Calculated properties

| Compound | Space group | Functional | Formation energy [eV per atom] |
|---|---|---|---|
| YFeSn3 | Cmmm | r²SCAN | -0.21 |
| LuH$_{2}$S$_{2}$Cl | P2$_{1}$/m, no. 11 | GGA-PBEsol | -1.17 |
| Sn$_{5}$AsSe$_{4}$ | I4/m, no. 87 | r2SCAN+rVV10 | -0.35 |
| BaMgF$_{4}$ (barium magnesium fluoride) | Cmc2$_{1}$, no. 36 | vdW-DF-cx | -3.80 |
| Y2MnGa10 | I4/mmm | r²SCAN | -0.35 |
| HfSiTe$_{3}$ | R-3, no. 148 | vdW-DF3-opt2 | -0.41 |
| NaRuSiO$_{5}$ | C2/c, no. 15 | r²SCAN | -2.01 |
| CaMg$_{4}$In$_{15}$ intermetallic | P4/mmm, no. 123 | r²SCAN | -0.14 |